Computed values

- Ag₂ZnFeF₇ weberite: r²SCAN+U number of electrons in occupied 2p states per F atom 5.7, DOS-weighted average of E − E_VBM over occupied F 2p states -4.47 eV
- Pd3Te4 (space group Fd-3m): PBEsol+SOC ⟨v_F²⟩^(1/2) 0.42 ×10⁶ m/s, ħω_ln 9.9 meV, coupling-weighted RMS phonon energy 13 meV, electron-phonon coupling constant λ times mean square phonon energy 83 meV², phonon energy ħω where cumulative λ(ω) reaches λ/2 9.9 meV, ħω_max 25 meV
- C1 Lu1 Na2 O7 P1 (space group P2₁/m): r2SCAN Lu NQCC (absolute value) 1521 MHz, highest pure quadrupole resonance frequency of lutetium 325 MHz, Vzz at the C nucleus 3.15 ×10²¹ V/m², carbon electric field gradient (EFG) asymmetry parameter 0.31, Vzz at the P nucleus -1.09 ×10²¹ V/m², phosphorus electric field gradient (EFG) asymmetry parameter 0.80
- O12 P4 Sb1 (space group P2₁): r2SCAN E_above_hull 56 meV atom⁻¹, crystal binding energy relative to isolated atoms 4.98 eV per atom, density 3.26 g cm⁻³, ΔEf with SOC -2.022 eV per atom
- Ba1 Ca1 Si2 (space group Pmc2₁): r2SCAN Vzz at the Ba nucleus -7.86 ×10²¹ V/m², barium electric field gradient (EFG) asymmetry parameter 0.45, Ba NQCC (absolute value) 44.9 MHz, highest pure quadrupole resonance frequency of barium 23.2 MHz, Vzz at the Ca nucleus 3.24 ×10²¹ V/m², calcium electric field gradient (EFG) asymmetry parameter 0.03
- Be1 Mn3 Se4 (space group R3m): PET-OMat-S (machine-learned potential) (remark: not the ground state) lowest ω_opt(Γ) (< 0 if imaginary) 32.47 1/cm
- Li2Pt(OH)6 (space group P-3), electrons: HSE06+SOC thermopower S with 1e+18 carriers/cm³ at room temperature -652 uV/K, thermopower S with 1e+19 carriers/cm³ at room temperature -454 uV/K, thermopower S with 1e+20 carriers/cm³ at room temperature -260 uV/K, thermopower S with 1e+21 carriers/cm³ at room temperature -92 uV/K
- Au1 Si1 Th1 (space group P6̄m2): r2SCAN real dielectric function ε1(633 nm) 10, ε2 at 633 nm 14
- Cu2 Ge1 S1 Te3 Zn1 (space group Cm), antisite Te on the S sublattice, defect formation energy minimized over growth conditions: r²SCAN+rVV10 with HSE06 band edges (remark: Its formation energy is below zero at every Fermi level, so either the crystal takes up this defect in bulk, or a competing phase that would limit it isn't listed) ΔEf(q = 0) with the Fermi energy at the VBM -0.22 eV
- Hf1 Ir1 Sn1 (space group F4̄3m): LDA lowest ω_opt(Γ) (< 0 if imaginary) 147.9 1/cm
- Ga3 Ir1 Rh2 Ti3 (space group P6̄2m): r2SCAN Vzz at the Ti nucleus -3.40 ×10²¹ V/m², titanium electric field gradient (EFG) asymmetry parameter 0.45, Ti NQCC (absolute value) 20.3 MHz, highest pure quadrupole resonance frequency of titanium 4.26 MHz, Vzz at the Rh nucleus 2.88 ×10²¹ V/m², rhodium electric field gradient (EFG) asymmetry parameter 0.02
- Ga1 Sc2 Zn2 (space group Cmmm): r2SCAN imaginary dielectric function ε2 (interband only) at 0.5 eV 67, imaginary dielectric function ε2 (interband only) at 0.75 eV 37, imaginary dielectric function ε2 (interband only) at 1 eV 19, imaginary dielectric function ε2 (interband only) at 1.25 eV 17, imaginary dielectric function ε2 (interband only) at 1.5 eV 15, imaginary dielectric function ε2 (interband only) at 2 eV 13